First-principles data

Compound, Space group, Case, Functional, Remark, Result
V3ZnO7, "Pnma, no. 62", -, HSE, -, theoretical electronic band gap 3.35 eV
CaRb2Cl2I2, "I4/mmm, no. 139", -, optB88-vdW, -, "theoretical direct gap E_g,dir 4.077 eV"
V2OF5, "P1, no. 1", 600 K, r2SCAN+U, -, κ_L along a 3.0 W/m·K; lattice thermal conductivity along the b axis 3.1 W/m·K; lattice thermal conductivity along [001] 3.6 W/m·K
MnCs4As2S8, "P-1, no. 2", -, r2SCAN+rVV10, -, energy above hull (E_hull) 5 meV atom⁻¹; atomisation energy per atom 3.45 eV per atom; mass density 3.57 g/cm3
a-Zr0.9Si0.1O1.22N0.52 gate dielectric on ML MoS2, -, -, r2SCAN with hybrid band edges, a learned potential made the glass; this method failed its lab check, ΔE_c (barrier for electrons) 1.735 eV; ΔE_v (barrier for holes) 0.237 eV
TiN(001)/C(110) (diamond type), -, -, r2SCAN+rVV10 with HSE06 band edges, -, barrier height Φ_Bn 4.20 eV
EuH2SiO4, "I-42d, no. 122", -, r²SCAN, -, magnetisation μ_0M 0.96 T
AgGeSbO5, "C2/c, no. 15", conduction electrons, HSE06 + spin-orbit coupling, -, peak τ-scaled power factor σS²/τ at 300 K 2.3 ×10¹⁰ W/(m K² s); peak τ-scaled power factor σS²/τ at 600 K 6.5 ×10¹⁰ W/(m K² s); peak τ-scaled power factor σS²/τ at 900 K 12 ×10¹⁰ W/(m K² s)